Computed values

We ran DFT (r2SCAN) on Mn17S18 [R-3m] and found that its electrons per atom (filled shells, Mn 3d) is 5.3, its band centre from the Fermi level (filled shells, Mn 3d) is -2.75 eV, its electrons per atom (filled shells, S 3p) is 5.0 and its band centre from the Fermi level (filled shells, S 3p) is -3.45 eV. We ran DFT (r2SCAN) on Na3In2(PO4)3 [C2/c] and found that its electrons per atom (filled shells, In 5s) is 0.5, its band centre from the valence band top (filled shells, In 5s) is -5.97 eV, its electrons per atom (filled shells, In 5p) is 0.7, its band centre from the valence band top (filled shells, In 5p) is -4.44 eV, its electrons per atom (filled shells, P 3p) is 1.1 and its band centre from the valence band top (filled shells, P 3p) is -4.71 eV. We ran r²SCAN+U on Ce3PuO4Cl4 [P4mm] and found that its electrons per atom (filled shells, Ce 5d) is 1.2, its band centre from the valence band top (filled shells, Ce 5d) is -4.75 eV, its electrons per atom (filled shells, Ce 4f) is 1.2, its band centre from the valence band top (filled shells, Ce 4f) is -0.49 eV, its electrons per atom (filled shells, Pu 6d) is 1.2 and its band centre from the valence band top (filled shells, Pu 6d) is -4.90 eV. We ran DFT (r2SCAN) on Ba6ZnIn5 [Cmmm] and found that its electrons per atom (filled shells, Ba 5p) is 6.0, its band centre from the Fermi level (filled shells, Ba 5p) is -14.07 eV, its electrons per atom (filled shells, Zn 3d) is 10, its band centre from the Fermi level (filled shells, Zn 3d) is -7.29 eV, its electrons per atom (filled shells, In 5s) is 1.7 and its band centre from the Fermi level (filled shells, In 5s) is -4.99 eV. When Y2TiRuSi2 [P-4m2] is calculated with DFT (r2SCAN), the electrons per atom (filled shells, Y 4d) is 2.1, the band centre from the Fermi level (filled shells, Y 4d) is -1.94 eV, the electrons per atom (filled shells, Ti 3d) is 2.8, the band centre from the Fermi level (filled shells, Ti 3d) is -1.98 eV, the electrons per atom (filled shells, Ru 4d) is 7.4 and the band centre from the Fermi level (filled shells, Ru 4d) is -2.47 eV. We ran DFT (r2SCAN) on Pb2CuPaS5 [Cmc21] and found that its electrons per atom (filled shells, Pb 6s) is 1.9, its band centre from the valence band top (filled shells, Pb 6s) is -7.40 eV, its electrons per atom (filled shells, Pb 6p) is 1.4, its electrons per atom (filled shells, Cu 3d) is 9.7, its band centre from the valence band top (filled shells, Cu 3d) is -1.91 eV and its electrons per atom (filled shells, Pa 6d) is 2.8. When C9H7NO4 [P21] is calculated with r²SCAN+rVV10, the electrons per atom (filled shells, N 2p) is 1.9 and the band centre from the valence band top (filled shells, N 2p) is -7.67 eV. When BaSr2SbN [P4/mmm] is calculated with r²SCAN+rVV10, the electrons per atom (filled shells, Ba 5p) is 5.9, the band centre from the Fermi level (filled shells, Ba 5p) is -13.43 eV, the electrons per atom (filled shells, Sb 5s) is 1.8, the band centre from the Fermi level (filled shells, Sb 5s) is -8.83 eV, the electrons per atom (filled shells, Sb 5p) is 4.8 and the band centre from the Fermi level (filled shells, Sb 5p) is -2.03 eV. When MgGaCrO4 [P4_122] is calculated with r²SCAN+U, the electrons per atom (filled shells, O 2p) is 5.1 and the band centre from the valence band top (filled shells, O 2p) is -3.04 eV. We ran DFT (r2SCAN) on Li7In2 [P-3m1] and found that its electrons per atom (filled shells, In 5s) is 1.5, its band centre from the Fermi level (filled shells, In 5s) is -5.25 eV, its electrons per atom (filled shells, In 5p) is 3.2 and its band centre from the Fermi level (filled shells, In 5p) is -1.17 eV. When Sc3GaN [Pm-3m] is calculated with DFT (r2SCAN), the electrons per atom (filled shells, Sc 3d) is 1.7, the band centre from the Fermi level (filled shells, Sc 3d) is -2.43 eV, the electrons per atom (filled shells, Ga 4s) is 1.2, the band centre from the Fermi level (filled shells, Ga 4s) is -6.76 eV, the electrons per atom (filled shells, Ga 4p) is 2.8 and the band centre from the Fermi level (filled shells, Ga 4p) is -2.06 eV. When alpha-ditin pyrophosphate is calculated with DFT (r2SCAN), the electrons per atom (filled shells, O 2p) is 4.9 and the band centre from the valence band top (filled shells, O 2p) is -4.13 eV. We ran DFT (r2SCAN) on AlSbO4 [Pnc2] and found that its electrons per atom (filled shells, O 2p) is 5.1 and its band centre from the valence band top (filled shells, O 2p) is -2.92 eV. When ScGa2 [Cmmm] is calculated with DFT (r2SCAN), the electrons per atom (filled shells, Sc 3d) is 2.0, the band centre from the Fermi level (filled shells, Sc 3d) is -1.85 eV, the electrons per atom (filled shells, Ga 4s) is 1.1, the band centre from the Fermi level (filled shells, Ga 4s) is -6.22 eV, the electrons per atom (filled shells, Ga 4p) is 2.1 and the band centre from the Fermi level (filled shells, Ga 4p) is -3.16 eV. When ZrTaN3 [Pnma] is calculated with DFT (r2SCAN), the electrons per atom (filled shells, Zr 4d) is 2.1, the band centre from the valence band top (filled shells, Zr 4d) is -3.96 eV, the electrons per atom (filled shells, Ta 5d) is 2.6, the band centre from the valence band top (filled shells, Ta 5d) is -4.32 eV, the electrons per atom (filled shells, N 2p) is 4.1 and the band centre from the valence band top (filled shells, N 2p) is -3.48 eV. We ran DFT (r2SCAN) on WCr2Rh9 [R3m] and found that its electrons per atom (filled shells, W 5d) is 4.7, its band centre from the Fermi level (filled shells, W 5d) is -3.53 eV, its electrons per atom (filled shells, Cr 3d) is 4.9, its band centre from the Fermi level (filled shells, Cr 3d) is -2.24 eV, its electrons per atom (filled shells, Rh 4d) is 8.2 and its band centre from the Fermi level (filled shells, Rh 4d) is -3.16 eV. We ran r²SCAN+rVV10 on SrY3Se4 [Cmmm] and found that its electrons per atom (filled shells, Y 4d) is 2.2, its electrons per atom (filled shells, Se 4p) is 4.8 and its band centre from the Fermi level (filled shells, Se 4p) is -5.04 eV. We ran DFT (r2SCAN) on Sc4Ti2Ga3N3 [C2/c] and found that its electrons per atom (filled shells, Sc 3d) is 1.7, its band centre from the Fermi level (filled shells, Sc 3d) is -2.50 eV, its electrons per atom (filled shells, Ti 3d) is 2.6, its band centre from the Fermi level (filled shells, Ti 3d) is -2.35 eV, its electrons per atom (filled shells, Ga 4s) is 1.2 and its band centre from the Fermi level (filled shells, Ga 4s) is -6.06 eV. We ran r²SCAN+U on MnGeO3 [C2/c] and found that its electrons per atom (filled shells, O 2p) is 5.1 and its band centre from the valence band top (filled shells, O 2p) is -4.24 eV. When RbTlF2 [Pmc2_1] is calculated with DFT (r2SCAN), the electrons per atom (filled shells, F 2p) is 5.7 and the band centre from the valence band top (filled shells, F 2p) is -2.61 eV. We ran r²SCAN+U on BiMg30NiO32 [Pmmm] and found that its electrons per atom (filled shells, Bi 6s) is 1.7, its band centre from the valence band top (filled shells, Bi 6s) is -10.68 eV, its electrons per atom (filled shells, Bi 6p) is 1.4, its band centre from the valence band top (filled shells, Bi 6p) is -8.42 eV, its electrons per atom (filled shells, Ni 3d) is 8.9 and its band centre from the valence band top (filled shells, Ni 3d) is -1.91 eV. When GdFe4P12 [Im-3] is calculated with DFT (r2SCAN), the electrons per atom (filled shells, P 3p) is 3.4 and the band centre from the Fermi level (filled shells, P 3p) is -3.96 eV. We ran DFT (r2SCAN) on MgSnTeO6 [P-31c] and found that its electrons per atom (filled shells, Sn 5s) is 0.6, its band centre from the valence band top (filled shells, Sn 5s) is -6.24 eV, its electrons per atom (filled shells, Sn 5p) is 0.9, its band centre from the valence band top (filled shells, Sn 5p) is -3.80 eV, its electrons per atom (filled shells, Te 5s) is 0.7 and its band centre from the valence band top (filled shells, Te 5s) is -9.28 eV. When BaRhAl11 [C2/m] is calculated with DFT (r2SCAN), the electrons per atom (filled shells, Ba 5p) is 5.9, the band centre from the Fermi level (filled shells, Ba 5p) is -13.39 eV, the electrons per atom (filled shells, Rh 4d) is 8.5, the band centre from the Fermi level (filled shells, Rh 4d) is -3.34 eV, the electrons per atom (filled shells, Al 3p) is 2.2 and the band centre from the Fermi level (filled shells, Al 3p) is -4.08 eV. When Bi2NiO6 [Pnnm] is calculated with r²SCAN+U, the electrons per atom (filled shells, O 2p) is 5.0 and the band centre from the valence band top (filled shells, O 2p) is -2.83 eV. When Ba2Ag6ZnSn [R-3m] is calculated with DFT (r2SCAN), the electrons per atom (filled shells, Sn 5s) is 1.7, the band centre from the Fermi level (filled shells, Sn 5s) is -7.51 eV, the electrons per atom (filled shells, Sn 5p) is 3.7 and the band centre from the Fermi level (filled shells, Sn 5p) is -2.36 eV.